Simulation summary

According to r²SCAN, the (10-11) surface of LaAlTeO6 (space group P312) (remark: may be polar) has a surface energy of 1.35 J/m2.
According to r²SCAN, the (100) surface of WTiSi2 (space group Pmn2_1) (6.0 Å film) has a surface energy of 1.94 J/m2.
At the HSEsol+SOC level, the (010) surface of LaNbO4 (space group P2/c) (17.0 Å film) (remark: doubtful: it includes the strain energy of another functional's geometry) shows a surface energy of 1.19 J/m2.
According to r2SCAN+rVV10, the (010) surface of Au(NO2)(NO3)4 (space group P21/c) has a surface energy of 0.22 J/m2.
At the r²SCAN level, the (103) surface of HgZn3Sb8 (space group P21) shows a surface energy of 0.42 J/m2.
At the r²SCAN level, the (001) surface of Hf2Co2Ir2GaAl (space group P-4m2) (terminated by a half layer of HfGa, with CoIr beneath) shows a surface energy of 2.73 J/m2.
According to r²SCAN, the (001) surface of LaRuSi2 (space group P21/m) (ending in Si over La) has a surface energy of 1.30 J/m2.
At the BEEF-vdW level, the (101) surface of Cu4As (space group I4/m) (9.3 Å film) (remark: doubtful: it includes the strain energy of another functional's geometry) shows a surface energy of 0.97 J/m2.
According to HSE, the (010) surface of Hf5Zn (space group Cmmm) (6.5 Å film) (remark: doubtful: it includes the strain energy of another functional's geometry) has a surface energy of 2.18 J/m2.
At the r²SCAN level, the (01-11) surface of Ba4Pb3Ti4Nb4O24 (space group P-3m1) shows a surface energy of 1.03 J/m2.
At the r²SCAN level, the (100) surface of Pb2MoO5 (space group C2/m) (O-terminated, with Mo beneath) shows a surface energy of 0.38 J/m2.
At the r²SCAN level, the (001) surface of Cr4SnS8 (space group F-43m) (10.0 Å film) shows a surface energy of 0.34 J/m2.
At the GGA-PBEsol level, the (11-20) surface of AgCu6 (space group R-3) (10.2 Å film) shows a surface energy of 1.72 J/m2.
At the GGA-PBEsol level, the (11-20) surface of BaSrPt2Ga2 (space group P-3m1) (10.9 Å film) shows a surface energy of 0.92 J/m2.
At the r2SCAN+rVV10 level, the (100) surface of SnGeO3 (space group P2_1/c) (O-terminated, with Ge beneath) shows a surface energy of 0.10 J/m2.
At the r²SCAN level, the (0001) surface of Hf2Mo3Si (space group P6_3/mmc) shows a surface energy of 2.54 J/m2.
According to r²SCAN, the (110) surface of Pd8Sb (space group I4/mmm) has a surface energy of 1.49 J/m2.
According to r2SCAN+rVV10, the (20-21) surface of CuTe2 (space group P-3m1) (remark: perhaps lowered by a distortion) has a surface energy of 0.38 J/m2.
According to r²SCAN, the (001) surface of TiNb5C4 (space group C2/m) (terminated by a half layer of Nb, with Nb and C beneath) has a surface energy of 2.76 J/m2.
According to GGA-PBEsol, the (131) surface of Al5Ge (space group Cmmm) has a surface energy of 0.84 J/m2.
According to MS-PBEl, the (0001) surface of hcp Ba (7.1 Å film) has a surface energy of 0.28 J/m2.
At the r²SCAN level, the (100) surface of LiY2Mg2AlB12 (space group Pmc2_1) shows a surface energy of 2.30 J/m2.
According to r²SCAN, the (10-10) surface of Er5NiPb3 (space group P63/mcm) (ending in Pb over Er) has a surface energy of 1.02 J/m2.
According to GGA-PBEsol, the (11-20) surface of Ta2RuNiSi2 (space group R3m) (4.1 Å film) has a surface energy of 2.51 J/m2.